First-principles data

Compound & Space group & Functional & Energy above hull [meV/atom] & Cohesive energy [eV/atom] & Density [g/cm³] & Formation energy with spin-orbit coupling [eV/atom] \\
\hline
LiCa2ReN4 & P21/m & r2SCAN & 0.0 & 5.10 & 5.16 & -1.037 \\